{"compound": "monoclinic Ba2GeSe4", "space_group": "#11", "method": "r2SCAN+rVV10", "elastic constant (C44) [GPa]": 18.9, "elastic constant (C55) [GPa]": 22.3, "elastic constant (C66) [GPa]": 10.9, "elastic constant (C15) [GPa]": -15.8, "elastic constant (C25) [GPa]": 0.8, "elastic constant (C35) [GPa]": 4.3}
{"compound": "monoclinic Ca6Se5", "space_group": "#12", "method": "r2SCAN+rVV10", "elastic constant (C11) [GPa]": 86.8, "elastic constant (C12) [GPa]": 23.2, "elastic constant (C13) [GPa]": 27.9, "elastic constant (C22) [GPa]": 86.6, "elastic constant (C23) [GPa]": 27.9, "elastic constant (C33) [GPa]": 81.8}
{"compound": "LaAgTe2", "space_group": "P2/m", "method": "r2SCAN+rVV10", "elastic constant (C11) [GPa]": 61.1, "elastic constant (C12) [GPa]": 26.1, "elastic constant (C13) [GPa]": 24.2, "elastic constant (C22) [GPa]": 71.0, "elastic constant (C23) [GPa]": 24.5, "elastic constant (C33) [GPa]": 63.7}
{"compound": "monoclinic Zr8Co2C", "space_group": "#12", "method": "r²SCAN", "elastic constant (C11) [GPa]": 181, "elastic constant (C12) [GPa]": 57.4, "elastic constant (C13) [GPa]": 78.8, "elastic constant (C22) [GPa]": 211, "elastic constant (C23) [GPa]": 84.1, "elastic constant (C33) [GPa]": 152}